Computed values

Crystal & Space group & Case & Functional & BEEF-vdW error estimate for E$_{ads}$(O) [eV] & BEEF-vdW error estimate for E$_{ads}$(N) [eV] & Spread of the difference between the N* and O* binding energies across the BEEF-vdW ensemble [eV] \\
\hline
WMo & Cmmm & (010) surface & the study of adsorption in BEEF-vdW (on RPBE's structures) & 0.17 & 0.15 & 0.20 \\